With r²SCAN, we obtain for monoclinic SrHfSi2O7 [P2_1/c, #14] an average QTAIM atomic volume of Sr of 17.6 Å3, an average QTAIM atomic volume of Hf of 9.9 Å3, an average QTAIM atomic volume of Si of 2.8 Å3 and an average QTAIM atomic volume of O of 16.1 Å3. Calculations on CdI2-type vanadium(II) chloride [P-3m1, #164] with vdW-DF2 (remark: in its own antiferromagnetic order) yield a net magnetization of 0.00 μB/atom. Calculations on tetragonal MnPt7Ge2Bi2 [I4/mmm, #139] with r²SCAN yield a V/N of 19.5 A^3/atom. With r2SCAN with spin–orbit coupling, we obtain for trigonal WMoTe2Se2 [P3m1, #156] a conduction-band spin splitting of 18 meV. Calculations on a-O66.67Ge33.33 with r2SCAN+rVV10 (remark: a learned potential made the glass) yield a mass per unit volume of 3.70 g/cm³. With HSE06 with spin–orbit coupling, we obtain for holes in K4P3 [Cmcm] a 300 K Seebeck coefficient when doped to 1e+18 carriers per cubic centimeter of 0 μV/K, a 300 K Seebeck coefficient when doped to 1e+19 carriers per cubic centimeter of 0 μV/K, a 300 K Seebeck coefficient when doped to 1e+20 carriers per cubic centimeter of 0 μV/K and a 300 K Seebeck coefficient when doped to 1e+21 carriers per cubic centimeter of -2 μV/K. With r²SCAN, we obtain for tetragonal VCo6Si [P4/mmm, #123] a Bader partial charge averaged over V sites of 1.05 e, a Bader partial charge averaged over Co sites of -0.20 e and a Bader partial charge averaged over Si sites of 0.15 e. With SevenNet-0 (machine-learned potential), we obtain for Zr2GaC [P63/mmc] a lowest zone-centre optic mode frequency (negative when imaginary) of 48.34 cm^-1.